Calculated properties

compound  space group  system  theory  remark  mean electron mass [electron masses]
magnesium molybdenum oxide MgMo2O7  P21/c  -  r²SCAN  -  3.40
Y3AgSiSe7  P63  -  r²SCAN  -  0.95
HgZn7S6Se2  P3m1  -  PBEsol+D3(BJ)  -  0.16
chalcopyrite LiGaSe2  -  -  PBEsol  -  0.23
Li2CuP4O12  P-1  -  r²SCAN  -  34.00
AgZnPS4  Pna21  -  r²SCAN  -  1.20
K3HF2  Immm  -  r²SCAN  -  1.10
BaFePuO6  P-31c  -  r2SCAN+U  -  19.00
CsTiSe2S  P-1  -  r2SCAN+rVV10  -  1.90
BiGaSeO6  P312  -  PBEsol  -  0.80
HgMg2S2Se  R3m  -  LDA  -  0.09
MgCu2SiTe4  I-42m  -  PBEsol  doubtful  0.10
magnesium cadmium zinc telluride MgCd2ZnTe4  Pmm2  -  vdW-DF3-opt2  -  0.09
KU(BO3)2  R-3  -  r2SCAN+U  -  1.70
LaYO2H2  P-4m2  1/1 SL  r²SCAN  doubtful  0.64
strontium calcium selenide SrCa2Se3  P-3m1  -  PBEsol  -  0.37
BaZnAsI  R-3m  -  r2SCAN+D3(BJ)  -  0.16
ThH2Br2  R-3m  -  r2SCAN+rVV10  -  2.20
potassium bismuth tin selenide K2Bi2SnSe6  P-31m  -  r2SCAN+rVV10  -  0.71
C22H28Cl6O9  R3m  -  r2SCAN+rVV10  -  33.00
rubidium iron fluoride RbFeF6  R-3m  -  PBEsol  doubtful  5.37
barium aluminum nitride Ba3Al2N4  C2/c  -  r²SCAN  -  1.10
radium europium nickel oxide RaEu2NiO5  Immm  -  r2SCAN+U  -  14.00
BiAs3S2Te4  R3m  -  TASK  -  0.16